Calculated properties

| Compound | Space group | Method | Cutoff MFP giving half of the total lattice thermal conductivity at room temperature by the BTE with the r2SCAN meta-GGA [nm] | Four-phonon scattering rate of heat-carrying phonons normalized to their total rate at room temperature (Boltzmann equation, r2SCAN functional) [%] |
|---|---|---|---|---|
| La2InO2 | No. 139 | r2SCAN | 5.5 | 11.0 |